Calculated properties

Formula; Symmetry; Theory; Result
CsDy2Cu3S5; Cmc21; r²SCAN; volume of the conventional unit cell (Z = 4) 941.6 Å³
HgCd4SSe4; R3m; GGA-PBEsol; "conventional cell volume (hexagonal axes) 830.8 Å³; number of formula units Z 3"
TiPt2Se6; P-3m1; r2SCAN+D3(BJ); "volume of the unit cell 194.4 Å³; number of atoms in the cell 9"
Rb3FeO4; Fmm2; r2SCAN+U; "unit-cell volume (Z = 4) 627.8 Å³; volume per atom 19.62 Å³"
CsKSiH6; F-43m; GGA-PBEsol; cell volume V (Z = 4) 529.4 Å³
GaBSi4P2; I-4; HSE; "conventional cell volume 278.6 Å³; number of formula units Z 2; volume per atom 17.41 Å³"
Co3Cu2; C2/m; SevenNet-l3i5 (machine-learned potential); unit cell volume (10 atoms) 110.3 Å³
BeSiAs2; P-4m2; HSE; "volume of the unit cell 75.24 Å³; number of atoms in the cell 4; volume per atom 18.81 Å³"